Formula & Space group & Functional & Remark & Result \\
\hline
Si$_2$GeC & #115 & SCAN & - & conventional cell volume (4 atoms) 59.99 Å³ \\
CaNbO3(OH) & Cm & r²SCAN & - & unit cell volume (Z = 2) 178.1 Å³ \\
3C-SiC & #216 & Vashishta (force field) & - & unit-cell volume 82.78 Å³; number of formula units Z 4; volume per atom 10.35 Å³ \\
BiCuSBr$_2$ & #63 & optB86b-vdW & - & unit cell volume 472.0 Å³; number of formula units Z 4 \\
MgPd$_2$Zn & #123 & HSEsol+SOC & - & cell volume V 57.49 Å³; number of formula units Z 1 \\
Rb$_2$SeO$_2$F$_4$ & #139 & SevenNet-0 (machine-learned potential) & - & unit cell volume 338.0 Å³; number of atoms in the cell 18; volume per atom 18.78 Å³ \\
Ti$_2$Sn & #63 & r²SCAN & - & volume of the conventional unit cell (12 atoms) 219.6 Å³ \\
KScZr$_2$O$_6$ & #38 & r²SCAN & - & unit-cell volume (Z = 2) 282.4 Å³ \\
Ta2Hf5 & I4/mmm & r2SCAN+D3(BJ)-ATM & - & unit cell volume (Z = 2) 293.7 Å³ \\
hcp Sc & #194 & r²SCAN & - & unit cell volume (2 atoms) 49.90 Å³ \\
Ca$_8$Rh$_2$Ir & #8 & r²SCAN & - & unit cell volume 637.1 Å³; number of atoms in the cell 22 \\
HfGa & #57 & r²SCAN & - & unit-cell volume 438.7 Å³; number of atoms in the cell 24 \\
Ag$_2$InGaSe$_4$ & #82 & PET-MAD-S 1.6+D3(BJ) (machine-learned potential) & - & unit cell volume 414.7 Å³; number of atoms in the cell 16; volume per atom 25.92 Å³ \\
Zr$_4$VGa$_3$ & #140 & r²SCAN & - & unit-cell volume 605.8 Å³; number of formula units Z 4 \\
AgCoF4 & Cmmm & PBEsol+U & not the ground state & conventional cell volume 164.5 Å³; number of formula units Z 2 \\
Al2PAs & P-4m2 & GFN1-xTB (tight binding) & - & volume of the unit cell 85.79 Å³; number of atoms in the cell 4 \\
Ta2CoIrGe2 & Pmc21 & MACE-MPA-0 (machine-learned potential) & - & volume of the conventional unit cell 178.0 Å³; number of atoms in the cell 12 \\
PdPtNi4B2 & Amm2 & HSE12+SOC & doubtful: it relaxed to a cell whose proportions differ from the given one's by over 8% & cell volume V (16 atoms) 164.7 Å³; volume per atom 10.29 Å³ \\
rock-salt ScAs & - & GGA-PBEsol & - & unit-cell volume 158.3 Å³; number of formula units Z 4 \\
MoVN$_2$ & #123 & SevenNet-l3i5 (machine-learned potential) & - & cell volume 38.04 Å³; number of atoms in the cell 4 \\
Cs$_2$RbLuH$_6$ & #87 & r²SCAN & - & unit-cell volume 2238 Å³; number of formula units Z 10 \\
NaCd$_2$In$_6$ & #136 & r2SCAN+rVV10 & - & unit-cell volume 438.8 Å³; number of atoms in the cell 18 \\
LuAl3O6 & Cmcm & r²SCAN & - & volume of the conventional unit cell 761.6 Å³; number of formula units Z 8 \\
Cd5Se2Te3 & Cm & SevenNet-0 (machine-learned potential) & - & unit cell volume 674.5 Å³; number of formula units Z 2; volume per atom 33.73 Å³ \\
Ta$_6$NiPt$_3$ & #38 & optB86b-vdW & - & unit cell volume 330.6 Å³; number of formula units Z 2 \\
Mg$_3$SiGe & #26 & PET-OMAD-S (machine-learned potential) & - & conventional cell volume 193.5 Å³; number of formula units Z 2 \\
Hf$_2$SiGeO$_8$ & #119 & MACE-MPA-0 (machine-learned potential) & - & cell volume V 274.6 Å³; number of formula units Z 2; volume per atom 11.44 Å³ \\
W$_2$Si & #70 & r²SCAN & - & cell volume V (48 atoms) 691.2 Å³ \\
RbCrSe$_2$ & #160 & GGA-PBEsol & - & unit cell volume (hexagonal axes) 309.0 Å³; number of atoms in the cell 12 \\
ordered GaSe$_{0.5}$S$_{0.5}$ & #187 & DFT-LDA & - & conventional cell volume (8 atoms) 178.1 Å³ \\
SbAsP$_2$ & #1 & PET-MAD-S 1.6+D3(BJ) (machine-learned potential) & doubtful: it relaxed to a cell whose proportions differ from the given one's by over 8% & unit-cell volume (Z = 1) 92.82 Å³ \\
In$_4$YB$_3$N$_8$ & #156 & MACE-MPA-0 (machine-learned potential) & - & volume of the conventional unit cell (16 atoms) 198.9 Å³; volume per atom 12.43 Å³ \\